Compound & Space group & Method & Calculated bandgap [eV] \\
\hline
TaPd₅Zn₄ & P4/mmm, #123 & DFT-HSE06 & 0.00 \\
Ag₂BeSiS₄ & I4̄, #82 & DD-r²SCANH with spin-orbit coupling & 3.85 \\
Cd₂SiTe₄ & I4̄2m, #121 & G0W0 with spin-orbit coupling & 2.40 \\
Al6BAs7 & R3m & DFT-r2SCAN & 0.61 \\
TaCoPd₂ & Amm2, #38 & DFT-r2SCAN & 0.00 \\
CdTiN₂ & Pna2₁, #33 & DFT-r2SCAN & 2.37 \\
PbCd₄SeTe₄ & R3m, #160 & DFT-HSE06 & 1.22 \\
BaPtTe2 & Cmcm & DFT-r2SCAN & 0.00 \\